First-principles data

Pd2Ga3 [P-3m1] / r2SCAN / ħω_p (intraband, unscreened) 5.53 eV / smallest principal Drude plasma energy ħω_p 4.57 eV / lowest plasmon frequency 13.92 eV / solar-weighted absorptance of an optically thick sample 41 % / visible light transmittance of a 10 nm film 20 % / spectral extent of optical hyperbolicity 0.00 eV
monoclinic carbon [C2/m, #12], +1% uniaxial strain along [100] / HSE06+BSE / ground-state direct-exciton binding energy 0.364 eV / index of refraction at 589 nm (excitons included) 2.461 [experimental value: unstrained C (diamond, Fd-3m): exciton binding energy 80 meV (298 K), refractive index 2.42 (average index)]
NdPtSn [Pnma] / r2SCAN / elastic modulus c11 161 GPa / elastic modulus c12 60.1 GPa / elastic modulus c13 71.6 GPa / elastic modulus c22 178 GPa / elastic modulus c23 109 GPa / elastic modulus c33 169 GPa
monoclinic Mg2GaSi [P2_1/m, #11] / r2SCAN / ε1 at 633 nm 21 / Im(ε) at 633 nm 14
rhombohedral CuInSTe [R3m, #160] / PET-OMat-S (machine-learned potential) (remark: without LO-TO splitting) / top zone-centre optical mode 238 1/cm
cubic Ra2SrTeO6 [Fm-3m, #225] / r2SCAN / highest NQR transition frequency for O 1.77 MHz
cubic K3NaNb4O12 [Im-3m, #229], -3.6% biaxial strain in the (111) plane / PET-OMat-S (machine-learned potential) / E_strain 33.38 meV per atom / average in-plane stress (tensile positive) -11.50 GPa
tetragonal Hf3CN2 [P4/mmm, #123], neutral missing N atom (site 3 of 3), 48-atom cell / r2SCAN / mean outward displacement of first-shell atoms from the defect site 0.059 Å / largest displacement magnitude among host-lattice atoms 0.061 Å